* Na2O12Te3Ti in C2/m, no. 12: r2SCAN distance to the next valence band 0.11 eV
* GaSSi in R-3m, no. 166, temperature: 300: Boltzmann equation in r2SCAN+D4 mean lattice thermal conductivity at 300 K by the Boltzmann equation in r2SCAN 24.23 W/(m K), lattice thermal conductivity in r2SCAN with dispersion forces at 300 K in the worst direction 2.90 W/(m K), ratio of the best direction's lattice thermal conductivity to the worst's at 300 K by the Boltzmann equation in r2SCAN 12.05, mean width of the phonons, as a share of their frequency, in r2SCAN with dispersion forces at 300 K 0.5 %, share of the lattice thermal conductivity that is tunnelling between modes at 300 K by the Boltzmann equation in r2SCAN 0.00 %
* ScHfFeIr in F-43m: r2SCAN mean Bader basin volume (Sc) 9.8 Å³, mean Bader basin volume (Hf) 13.4 Å³, mean Bader basin volume (Fe) 16.3 Å³, mean Bader basin volume (Ir) 25.6 Å³
* rhombohedral MoB2(10-14)/rhombohedral BaTiO3(11-20): r2SCAN+rVV10 with HSE06 band edges (remark: this method failed a lab check: a barrier's change between two metals on one substrate) electron barrier 0.22 eV, hole barrier 3.44 eV
* CuIrNSr2 in P4/mmm, no. 123: r2SCAN reflectance (450 nm) 48 %, reflectance (550 nm) 50 %, reflectance (633 nm) 54 %, reflectance (650 nm) 54 %
* Bi3In4S10 in P-1: r2SCAN shifted to the HSE06 gap refractive index at long wavelengths 3.08, electronic permittivity 9.49, refractive index at 589 nm 3.69, birefringence at long wavelengths 0.062, birefringence at 589 nm 0.267, onset of direct absorption at 1 per μm 1.98 eV
* lithium cyanamide in I4/mmm, no. 139: HSE06 electronic permittivity 2.61, refractive index 1.62, birefringence 0.424, reflectance below the gap 0.056, electronic polarisability 4.86 Å³ per formula unit
* Mo2RuTi2 in I4/mmm, no. 139: rMS-RPBEl (remark: doubtful: it includes the strain energy of another functional's geometry) formation energy -0.44 eV per atom